First-principles data

At the DFT (PBEsol) level, sodium beryllium arsenide (NaBeAs) (P-6m2) shows a lowest optical phonon at the zone centre (negative if imaginary) of 123.7 cm⁻¹.

At the r2SCAN meta-GGA level, Sc2Hf5ZrN8 (I4/mmm) shows a density of 10.69 g/cm³, a mean distance to the nearest neighbour of 2.244 Å, a lattice constant a of 6.387 Å, a lattice constant c of 9.031 Å, a mean distance from Zr to its 6 nearest neighbours of 2.294 Å and a mean distance from Hf to its 6 nearest neighbours of 2.251 Å.